Task: estimate the r²SCAN + spin-orbit coupling result for Co1 Ga1 Ru1 Ta1 in F4̄3m, cubic.
Answer: orbital moments (spins along c, Co) 0.061 μB, orbital moments (spins along c, Ru) 0.007 μB and orbital moments (spins along a, Co) 0.057 μB

Q: What does r²SCAN+U give for MgTi2O4 in I41/a?
A: The elastic constant (C16) is -1.5 GPa.

Q: What does r2SCAN give for Si4 Ta1 Zr5 in P4/m, tetragonal?
A: The plasma frequency is 3.64 eV, the rms Fermi velocity is 3.99 ×10⁵ m/s, the resistivity times mean free path is 15.4 ×10⁻¹⁶ Ω m², the lowest plasma frequency is 3.58 eV, the highest plasma frequency is 3.68 eV and the resistivity times mean free path along best axis is 15.2 ×10⁻¹⁶ Ω m².

Task: estimate the r2SCAN result for the Au4 Hf1 In1(201̄) surface in C2/m, monoclinic (terminated by a half layer of Au₂In over HfAu₂).
Answer: work function 4.40 eV

Q: What does r2SCAN give for C1 Hf4 N1 in I4₁md, tetragonal?
A: The field gradient Vzz (C) is 0.65 ×10²¹ V/m², the field gradient's asymmetry (C) is 0.49, the field gradient Vzz (N) is 0.32 ×10²¹ V/m², the field gradient's asymmetry (N) is 0.56, the quadrupole coupling size (N) is 0.160 MHz and the highest NQR line (N) is 0.142 MHz.

Task: estimate the r2SCAN result for Ba4 Cu3 Ga1 in Pmm2, orthorhombic.
Answer: interband ε2 (3 eV) 7.4 and interband ε2 (5 eV) 3.2

Task: estimate the CHGNet 0.3.0 (machine-learned potential) result for lonsdaleite (carbon).
Answer: bulk modulus 343 GPa
When C (diamond, Fd-3m) is measured, the bulk modulus is 442 GPa.

Task: estimate the r2SCAN result for Ag3 Sc1 in Pmmn, orthorhombic (remark: metallic, and in good metals electrons carry most of the heat).
Answer: electronic thermal conductivity by Wiedemann Franz at 300 K 59 W/(m K), bulk over shear modulus 2.75, longitudinal sound speed 4.18 km/s, transverse sound speed 2.07 km/s, mean sound speed 2.32 km/s, Debye temperature 263 K and minimum lattice thermal conductivity 0.67 W/(m K)